{"compound": "Ti2Be3N4", "space_group": "P-6m2, hexagonal", "method": "r2SCAN+rVV10", "cell volume V [Å³]": 72.54, "number of atoms in the cell": 9}
{"compound": "MgGeN2", "space_group": "P63/mmc", "method": "PET-OMat-S (machine-learned potential)", "cell volume V (8 atoms) [Å³]": 113.6}
{"compound": "CaWO4", "space_group": "Cmcm", "method": "r²SCAN", "cell volume V [Å³]": 399.1, "number of atoms in the cell": 24}
{"compound": "Be4Se3S", "space_group": "Amm2, orthorhombic", "method": "r2SCAN+D3(BJ)", "cell volume V [Å³]": 271.2, "number of atoms in the cell": 16}
{"compound": "TaNbO5", "space_group": "P21/m", "method": "GGA-PBE", "cell volume V (14 atoms) [Å³]": 199.1, "volume per atom [Å³]": 14.22}
{"compound": "lead zirconate", "space_group": "R-3, rhombohedral", "method": "HSE06+D3", "cell volume V (hexagonal axes) [Å³]": 483.0, "number of atoms in the cell": 30, "volume per atom [Å³]": 16.10}
{"compound": "BiZrLaO6", "space_group": "P312, trigonal", "method": "MACE-MPA-0 (machine-learned potential)", "cell volume V (Z = 1) [Å³]": 141.2}
{"compound": "Sc7Au8MnS16", "space_group": "C2/m, monoclinic", "method": "r2SCANh", "cell volume V (64 atoms) [Å³]": 1439}
{"compound": "Pb2Si3Ge5", "space_group": "C2, monoclinic", "method": "GGA-PBEsol", "cell volume V [Å³]": 493.6, "number of formula units Z": 2, "volume per atom [Å³]": 24.68}
{"compound": "Fr2NaTlCl6", "space_group": "Fm-3m", "method": "r2SCAN+rVV10", "cell volume V (Z = 4) [Å³]": 1204}
{"compound": "ZrCo6Ge3Si3", "space_group": "P-6m2", "method": "GGA-PBEsol", "cell volume V [Å³]": 158.8, "number of atoms in the cell": 13}
{"compound": "TiBeKS3", "space_group": "Cmcm, orthorhombic", "method": "r²SCAN", "cell volume V (Z = 4) [Å³]": 485.5}
{"compound": "NbReMo2Se8", "space_group": "Imm2", "method": "PBE+D3(BJ)", "cell volume V (24 atoms) [Å³]": 477.8}
{"compound": "tantalum oxyphosphate", "space_group": "Pnma, orthorhombic", "method": "r²SCAN", "cell volume V (Z = 4) [Å³]": 408.5}
{"compound": "CuSr2", "space_group": "I4/mcm, tetragonal", "method": "GGA-PBEsol", "cell volume V (Z = 4) [Å³]": 402.5}
{"compound": "Mg5Y", "space_group": "P2/m", "method": "PBEsol+U", "cell volume V [Å³]": 143.9, "number of formula units Z": 1, "volume per atom [Å³]": 23.99}
{"compound": "chromia", "space_group": "Immm, orthorhombic", "method": "rigid-ion Morse (force field)", "remark": "not the ground state", "cell volume V (Z = 2) [Å³]": 102.0}
{"compound": "Na3Fr2Cl5", "space_group": "C2/m, monoclinic", "method": "PET-MAD-S 1.6 (machine-learned potential)", "cell volume V [Å³]": 624.6, "number of formula units Z": 2, "volume per atom [Å³]": 31.23}
{"compound": "lead fluoride", "space_group": "P4/nmm, tetragonal", "method": "vdW-DF-cx", "cell volume V (6 atoms) [Å³]": 93.42}
{"compound": "BeAsH", "space_group": "Pmc21, orthorhombic", "method": "r²SCAN", "cell volume V (Z = 2) [Å³]": 77.76}
{"compound": "CdCoLa4", "space_group": "F-43m, cubic", "method": "r²SCAN", "cell volume V (96 atoms) [Å³]": 2784, "volume per atom [Å³]": 29.00}
{"compound": "AlAg4Mg3", "space_group": "I4/mmm, tetragonal", "method": "GGA-PBEsol", "cell volume V (Z = 2) [Å³]": 273.9}
{"compound": "ZrScPSe", "space_group": "R3m, rhombohedral", "method": "LDA", "cell volume V (hexagonal axes, Z = 3) [Å³]": 223.5}
{"compound": "MgSi7P2", "space_group": "I-4m2, tetragonal", "method": "r²SCAN", "cell volume V (20 atoms) [Å³]": 410.4}